Computed values

At the r2SCAN level, Sc2CoGa8 (space group P4/mmm) shows a resistivity times mean free path along worst axis of 25.5 ×10⁻¹⁶ Ω m².

According to r2SCAN, tetragonal La2PtCuAs2O2 (space group P-4m2, no. 115) has a resistivity times mean free path along worst axis of 649 ×10⁻¹⁶ Ω m².

At the r2SCAN+U level, monoclinic Ag4FeF8 (space group C2/m, no. 12) shows a resistivity times mean free path along worst axis of 126 ×10⁻¹⁶ Ω m² and a spin polarisation of current of 99 %.

According to r2SCAN, orthorhombic Sc4ZnS2 (space group Cmcm, no. 63) has a resistivity times mean free path along worst axis of 35.6 ×10⁻¹⁶ Ω m².

At the r2SCAN level, tetragonal MgRh4Zn8 (space group I4/mmm, no. 139) shows a resistivity times mean free path along worst axis of 18.1 ×10⁻¹⁶ Ω m².

According to r2SCAN, orthorhombic Y4RhSn8 (space group Pmm2, no. 25) has a resistivity times mean free path along worst axis of 49.0 ×10⁻¹⁶ Ω m².

According to r2SCAN, orthorhombic Mg6Zn6In (space group Immm, no. 71) has a resistivity times mean free path along worst axis of 11.9 ×10⁻¹⁶ Ω m².

At the r2SCAN+rVV10 level, monoclinic SrY5Se6 (space group C2/m, no. 12) shows a resistivity times mean free path along worst axis of 20.2 ×10⁻¹⁶ Ω m².

According to r2SCAN+rVV10, Tl3Cr2NpSe6 (space group C2/m) has a resistivity times mean free path along worst axis of 235 ×10⁻¹⁶ Ω m² and a spin polarisation of current of 100 %.

According to r2SCAN, alpha-ThSi2-type LaSi2 (space group I41/amd) has a resistivity times mean free path along worst axis of 17.1 ×10⁻¹⁶ Ω m².

According to r2SCAN, orthorhombic Eu2Co2GeC (space group Immm, no. 71) has a resistivity times mean free path along worst axis of 134 ×10⁻¹⁶ Ω m².

According to r2SCAN, rhombohedral V2CSb (space group R-3m, no. 166) has a resistivity times mean free path along worst axis of 81.5 ×10⁻¹⁶ Ω m².